GGA-PBEsol predicts that Mg2 O1 S3 (P21, no. 4) has a unit-cell volume (12 atoms) of 193.4 Å³.